Calculated properties

According to r²SCAN+U, beta-Cu2V2O7 (C2/c) has a net spin moment of 0.0 Bohr magnetons per atom.
At the r²SCAN+rVV10 level, NiTeSe4 (C2/m) shows a net spin moment of 0.0 Bohr magnetons per atom.